Simulation summary

crystal; symmetry; functional; ⟨V_Bader⟩(Ba) [Å^3]; ⟨V_Bader⟩(Zn) [Å^3]; ⟨V_Bader⟩(In) [Å^3]
Ba2Zn3In2; C2/m; DFT (r2SCAN); 31.7; 24.4; 35.7